Simulation summary

WV (Fd-3m) | PET-MAD-S 1.6 (machine-learned potential) | formation energy: -0.13 eV/atom
cubic Ba₂AlSbO₆ (Fm3̄m, No. 225), hole-type charge carriers | HSE06 with spin–orbit coupling | largest ratio of power factor to scattering time at 300 K: 33 ×10¹⁰ W/(m K² s) | largest ratio of power factor to scattering time at 600 K: 60 ×10¹⁰ W/(m K² s) | largest ratio of power factor to scattering time at 900 K: 76 ×10¹⁰ W/(m K² s)
monoclinic ScGa₇N₈ (Cm, No. 8) | r2SCAN (remark: signs depend on the cell's orientation) | r42^ion: -0.31 pm/V | r23^ion: -0.31 pm/V | r33^ion: 0.32 pm/V | r53^ion: -0.22 pm/V | r62^ion: -0.22 pm/V | r31^ion: -0.35 pm/V
cubic TiCoIrGa (F4̄3m, No. 216) | r2SCAN | avg. Bader charge (Ti): 1.49 e | avg. Bader charge (Co): -0.18 e | avg. Bader charge (Ir): -1.71 e | avg. Bader charge (Ga): 0.39 e
rhombohedral Pb₃Bi₄Te₆ (R3̄m, No. 166), H interstitial defect | r2SCAN+rVV10 | binding energy for single-H insertion: -1.05 eV | ΔV on adding one H atom: 16.3 Å³ | net spin moment change of the simulation cell after inserting one hydrogen atom: 0.00 μ_B
cubic HfWTc₂ (110) surface (Fm3̄m, No. 225) | r2SCAN | E_vac − E_F: 4.55 eV
monoclinic Ca₃Mg₂Ge₄ (C2/m, No. 12) | SevenNet-0 (machine-learned potential) | lowest Γ-point phonon frequency excluding acoustic modes (imaginary reported as negative): 52.43 1/cm
orthorhombic Ba₃Cu₂ScInO₅Te₂ (Cmce, No. 64) | HSE06 | average volume per atom: 18.9 Å3/atom
SrMnSbO6 (P312) | r2SCAN+U | N(E_F) including spin-orbit coupling: 0.51 per eV per atom
SrLaPt2Zn2 (P-3m1) | PET-OMat-S (machine-learned potential) | bulk modulus B: 59 GPa
tetragonal Sc₂Pd₉Zn (P4/mmm, No. 123) | r2SCAN | plasma energy ħω_p: 4.00 eV | Fermi velocity v_F (rms): 3.50 ×10⁵ m/s | bulk resistivity × electron mean free path: 12.7 ×10⁻¹⁶ Ω m² | minimum plasma frequency: 2.89 eV | plasma frequency along the direction where it is highest: 4.45 eV | resistivity–mean free path product along the best axis: 10.7 ×10⁻¹⁶ Ω m²
triclinic Mg₂Si₂SbPAs₂ (P1, No. 1) | HSE06 | formation energy: -0.33 eV/atom
DyPtPb (F-43m) | MACE-MPA-0 (machine-learned potential) (remark: not the ground state) | bulk modulus B: 67 GPa
orthorhombic Ni₃Pd₃AgBi (Amm2, No. 38), in the ferromagnetic phase | PBEsol | calculated bandgap: 0.00 eV
monoclinic Ag₄SeF (P2₁/m, No. 11) | r2SCAN | calculated bandgap: 0.00 eV
triclinic TlInGe₂Br₈ (P1̄, No. 2) | r2SCAN+rVV10 | energy above the convex hull: 55 meV per atom | cohesive energy: 2.82 eV/atom | mass density: 4.83 g/cm^3 | ΔE_f with SOC: -0.717 eV/atom
trigonal BaLaZn₂Ge₂ (P3̄m1, No. 164) | SevenNet-l3i5 (machine-learned potential) | G_H: 23.73 GPa | polycrystalline Young's modulus (Hill): 61.26 GPa | elastic constant C11: 95.30 GPa | elastic constant C12: 30.21 GPa | elastic constant C13: 33.88 GPa | elastic constant C33: 60.97 GPa
monoclinic Fe₃Ir₈ (010) surface (C2/m, No. 12), Fe₃Ir₈-terminated, with Fe₃Ir₈ beneath | r2SCAN | surface energy γ: 2.94 J/m^2
hexagonal Gd₅Sb₃ (P6₃/mcm, No. 193) | r2SCAN+rVV10 | single-crystal elastic constant C11: 129 GPa | single-crystal elastic constant C12: 55.4 GPa | single-crystal elastic constant C13: 27.7 GPa | single-crystal elastic constant C33: 119 GPa | single-crystal elastic constant C44: 29.0 GPa
monoclinic palladium sulfite (PdSO₃) (C2/m, No. 12) | r2SCAN+rVV10 | energy above the convex hull: 129 meV per atom | cohesive energy: 4.12 eV/atom | mass density: 4.46 g/cm^3
tetragonal MgSb₂O₄ (P4₂/mbc, No. 135) | HSE06 | calculated minimum direct band gap: 3.42 eV | calculated electronic band gap E_g with SOC included: 3.40 eV | calculated lowest direct bandgap including spin-orbit interaction: 3.40 eV
hexagonal CdHgO₂ (P6₃/mmc, No. 194) | PBEsol+U | lowest Γ-point phonon frequency excluding acoustic modes (imaginary reported as negative): 10.53 1/cm
rhombohedral ZnInAsTe (R3m, No. 160), In 3d5/2 level | HSE06 | binding energy relative to the valence band maximum: 441.31 eV
orthorhombic YRuIr (Imma, No. 74) | PET-OMAD-S (machine-learned potential) | formation energy: -0.53 eV/atom
tetragonal YScRh₄Ga₂ (P4/mmm, No. 123) | r2SCAN | modulus of rigidity: 69.9 GPa | Young modulus: 184 GPa | Poisson ratio: 0.31 | mass density: 9.10 g/cm^3 | inverse volume compressibility: 165 GPa | universal elastic anisotropy (A_U): 0.02
EuMoO4F (P21/c) | HSE06 | calculated minimum direct band gap: 3.64 eV
Tl2InPaCl8 (P2/m) | r2SCAN+rVV10 shifted to the HSE06 gap | calculated optical absorption onset relative to E_g: 0.39 eV | coefficient of direct absorption for 589 nm light: 0.0090 per μm | photovoltaic efficiency limit of a 0.5 μm film from direct optical transitions: 12.0 %
BAl3P3As (P3m1) | PBEsol | bulk modulus B: 90 GPa
Ba2P2O7 (Pnma) | r2SCAN | bulk modulus B: 59 GPa
Zr2Ge (I4/mmm) | r2SCAN | shortest Zr–Zr distance: 2.78 Å | d_NN(Zr–Ge): 2.80 Å
rhombohedral BaCa₂Zn₃O₃S₃ (R3, No. 146) | PBEsol | reciprocal of the direction-averaged inverse hole effective mass: 0.463 m0 | G_H: 32.96 GPa | polycrystalline Young's modulus (Hill): 85.65 GPa | Γ-point frequency of the computational cell's topmost phonon branch: 527.3 1/cm | ΔH_mix relative to BaZnOS (P3m1) and CaZnOS (P3m1): -6.618 meV per atom | Hill-averaged Poisson ratio: 0.299
cubic silver hexafluoroantimonate (AgSbF₆) (Ia3̄, No. 206) | r2SCAN shifted to the HSE06 gap | threshold energy for direct absorption of 10 per micrometer: 5.41 eV | coefficient of direct absorption for 589 nm light: 0.00 per μm | photovoltaic efficiency limit of a 0.5 μm film from direct optical transitions: 0.0 %